Calculated properties

r2SCAN predicts that Pd2As [P-62m] has a volume of the unit cell (Z = 3) of 140.7 Å³.

PBEsol predicts that In2GaAlO6 [R3] has a unit cell volume (hexagonal axes) of 326.2 Å³ and a number of formula units Z of 3.

MACE-MPA-0 (machine-learned potential) gives ZrSi [Cmmm] a volume of the unit cell of 72.85 Å³, a number of atoms in the cell of 4 and a volume per atom of 18.21 Å³.

SOGGA predicts that NbPd2 [Fmmm] has a unit cell volume of 184.8 Å³ and a number of formula units Z of 4.